Computed values

1. orthorhombic Y2SiAs in Cmcm, no. 63: DFT-r2SCAN band center ε_4p − EF of occupied As states -2.72 eV
2. SiSeS in P21/c, Fe on Si's site: r²SCAN+rVV10 with HSE06 band edges ZPL position for electron capture by a center of charge 0 2.44 eV, lattice relaxation energy for electron capture by the 0 charge state 0.37 eV, mean energy of the phonons coupled to electron capture by a center of charge 0 38 meV, S (Huang–Rhys, lower bound) for e⁻ capture at q = 0 9.7, classical barrier for nonradiative electron capture in the 0 charge state 2.92 eV, PL peak position for radiative electron capture by the 0 charge state 2.07 eV
3. ferroelectric cesium dihydrogen phosphate: DFT-r2SCAN electron effective mass at 7° from [10−1] 0.46 m0, electron effective mass along b 0.49 m0, electron effective mass at 21° from [101] 0.50 m0
4. hexagonal AlB2(10-12)/cubic TaN(100) stack: r²SCAN+rVV10 W_sep 2.95 J/m², d_min (film–substrate) 2.27 Å, contact potential difference Φ(AlB2) − Φ(TaN) 2.06 eV
5. tetragonal NiPtRh2 in P4/mmm, no. 123, iron-on-platinum substitution (FePt), substitution level 1/8: DFT-PBEsol (remark: doubtful: the average over energy may be far from the value at the Fermi level itself, and can even change the other way) near-EF spin polarization -12.78 %
6. orthorhombic InNdBa2S5 in Cmc2_1, no. 36: r²SCAN+rVV10 electron DOS mass mde 0.36 m0, effective DOS Nc (T = 300 K) 5.3e+18 cm⁻³, energy distance from the lowest conduction band to the next 0.32 eV, mh* 1.2 m0, mdh* 1.5 m0, VB effective density of states at 300 K 4.7e+19 cm⁻³
7. KCaTa2O6 in Fm-3m: DFT-PBEsol DOS near EF (about ±0.2 eV) 0.160 states/eV per atom, Voigt–Reuss–Hill shear modulus 104.0 GPa, Hill Young's modulus EH 266.8 GPa, elastic constant C11 440.0 GPa, elastic constant C12 87.01 GPa, elastic constant C44 71.91 GPa
8. HfZr5N6 in P-6m2: PET-MAD-S 1.6 (machine-learned potential) lowest optical phonon frequency at Γ (imaginary shown as negative) 75.59 cm^-1
9. L-Mg2NF: DFT-r2SCAN E_f -2.02 eV atom⁻¹
10. orthorhombic Rh6Ni5V in Immm, no. 71: DFT-r2SCAN E_f -0.10 eV atom⁻¹
11. Ca3BCNCl2 in Pnma: DFT-r2SCAN elastic constant C11 82.4 GPa, elastic constant C12 29.5 GPa, elastic constant C13 45.9 GPa, elastic constant C22 115 GPa, elastic constant C23 31.7 GPa, elastic constant C33 134 GPa
12. orthorhombic GaAgP2S6 in Pbca, no. 61: r²SCAN+rVV10 electron occupation of the 3p subshell per sulfur atom 4.5, centre of gravity of the occupied S 3p states with respect to the top of the valence band -2.90 eV
13. MgF2 in Imma: DFT-r2SCAN elastic constant C11 123 GPa, elastic constant C12 30.2 GPa, elastic constant C13 32.9 GPa, elastic constant C22 89.2 GPa, elastic constant C23 58.4 GPa, elastic constant C33 55.4 GPa
14. tetragonal SnCd8Be7Si16As32 in I-4, no. 82: r²SCANh D_calc 4.68 g/cm³, formation energy with respect to competing phases 75 meV/atom
15. Li2MgCdP2 in P-4m2: DFT-r2SCAN D_calc 3.21 g/cm³, formation energy with respect to competing phases 1 meV/atom, cohesion energy 2.85 eV atom⁻¹
16. tetragonal CdMgBaAs2 in P4/nmm, no. 129: HSE06+D3 atomic volume 24.5 Å^3/atom